DFT results

formula & space group & system & method & Arrhenius activation energy of fluorine diffusivity in the pristine bulk crystal from MD simulations using a DFT-corrected machine-learning potential [eV] \\
\hline
Rb2ThF6 & P-62m & element: F, temperature: 800, vacancies: 0 & PET-MAD corrected by r2SCAN, by classical dynamics & 0.28 \\